Calculated properties

Crystal  Symmetry  Functional  Result
ScMnS2  P4/mmm  r²SCAN  unit cell volume 70.26 Å³; number of atoms in the cell 4
double perovskite Ba2MgWO6  Fm-3m  r2SCAN+SOC  unit cell volume 533.7 Å³; number of atoms in the cell 40
TiZrSr2O6  Pmm2  PET-OMat-S (machine-learned potential)  unit cell volume 136.4 Å³; number of formula units Z 1
AlPt4Sc2Si  Amm2  PET-OMat-S (machine-learned potential)  unit cell volume (Z = 2) 262.8 Å³
Al5CuCo4  P4/mmm  GGA-PBEsol  unit cell volume (10 atoms) 115.6 Å³
K3BP2  P42/mnm  GGA-PBE  unit cell volume 389.2 Å³; number of formula units Z 2
SnMg2S4  I-4  r²SCAN  unit cell volume 347.5 Å³; number of atoms in the cell 14; volume per atom 24.82 Å³
NiMnTiHf  P4mm  HSE  unit cell volume 57.81 Å³; number of formula units Z 1; volume per atom 14.45 Å³
Al4Pt2Ir  C2/m  GGA-PBEsol  unit cell volume 215.8 Å³; number of atoms in the cell 14
Y3Sb  P42/n  r²SCAN  unit cell volume 961.0 Å³; number of formula units Z 8; volume per atom 30.03 Å³
CaThGa3  Cmcm  r²SCAN  unit cell volume 473.4 Å³; number of atoms in the cell 20; volume per atom 23.67 Å³
rock-salt YS  -  r²SCAN  unit cell volume 168.7 Å³; number of formula units Z 4; volume per atom 21.08 Å³
Al3Co4Si  R3  r²SCAN  unit cell volume (hexagonal axes, Z = 3) 274.2 Å³
Ta2TiSb  P42/mmc  BEEF-vdW  unit cell volume (8 atoms) 147.0 Å³
GaAlIn10P12  Cm  HSE  unit cell volume 1187 Å³; number of atoms in the cell 48
Ta3LuO9  P21/m  r2SCAN+rVV10  unit cell volume (26 atoms) 312.3 Å³